Crystal  Space group  System  Functional  ΔEf(q = -2) with the Fermi energy at the VBM [eV]
Cu2Al2SeS3  C2  Cu on Al's site, in the growth that favours it most  r2SCAN with HSE06 band edges  3.33